{"formula": "Pnma YScO3(110) on P63/mmc Ru(10-11)", "xc": "r2SCAN+rVV10", "remark": "this method missed its lab check", "total (electronic + ionic) dielectric constant of the film's bulk phase along the interface normal": 24.8, "bulk electronic dielectric constant of the film material normal to the interface": 4.36}
{"formula": "RbK3H4", "sg": "Pm-3m", "xc": "DFT (r2SCAN)", "VB1–VB2 splitting [eV]": 0.00}
{"formula": "CsCrP2SeS6", "sg": "C2", "xc": "r2SCAN+rVV10", "E_hull [meV atom⁻¹]": 1, "cohesive energy (E_coh) [eV per atom]": 3.70, "ρ [g/cm^3]": 3.04}
{"formula": "Mg5PdAu6", "sg": "Immm", "xc": "DFT (r2SCAN)", "C44 [GPa]": 63.8, "C55 [GPa]": 8.5, "C66 [GPa]": 59.8}